Formula & Space group & Method & Result \\
\hline
Zr2PTe2 & P-3m1 & r2SCAN & net magnetic moment 0.00 μB/formula unit \\
Pd2Fr4Br5Cl3 & Pmm2 & r2SCAN+rVV10 & magnetic moment 0.00 μB per formula unit \\
calcite-type TiBO3 & R-3c & r2SCAN & magnetic moment per formula unit 1.0 μB \\